Simulation summary

intermetallic Fe₄Pd₅Pt (P4/mmm, #123) by r2SCAN + spin-orbit coupling → total spin magnetisation (μ₀M_spin) 1.21 T
intermetallic Pd₇Pt₂ (P3̄1m, #162) by r2SCAN + spin-orbit coupling → total spin magnetisation (μ₀M_spin) 0.33 T
HfFeCo2B (P4/mmm) by r2SCAN + spin-orbit coupling → total spin magnetisation (μ₀M_spin) 0.28 T
intermetallic CoPdZn₂ (P4/mmm, #123) by r2SCAN + spin-orbit coupling → total spin magnetisation (μ₀M_spin) 0.34 T
Al₂VF₉ (aluminum vanadium fluoride) (P3̄m1, #164) by r2SCAN + spin-orbit coupling → total spin magnetisation (μ₀M_spin) 0.15 T
intermetallic NiRh₃Ir₃ (P6₃/m, #176) by r2SCAN + spin-orbit coupling → total spin magnetisation (μ₀M_spin) 0.24 T
intermetallic Co₃Ir (Pm3̄m, #221) by r2SCAN + spin-orbit coupling → total spin magnetisation (μ₀M_spin) 1.68 T
Mn4Co3Rh (I4/mmm) by r2SCAN + spin-orbit coupling → total spin magnetisation (μ₀M_spin) 1.97 T
YFe₅B₂ (yttrium iron boride) (Immm, #71) by r2SCAN + spin-orbit coupling → total spin magnetisation (μ₀M_spin) 1.31 T
intermetallic Ti₂MnCo₉ (R3m, #160) by r2SCAN + spin-orbit coupling → total spin magnetisation (μ₀M_spin) 1.23 T
Ni2Pt4Cu3 (C2/m) by r2SCAN + spin-orbit coupling → total spin magnetisation (μ₀M_spin) 0.26 T
intermetallic ThFe₅ (P6/mmm, #191) by r2SCAN + spin-orbit coupling → total spin magnetisation (μ₀M_spin) 1.48 T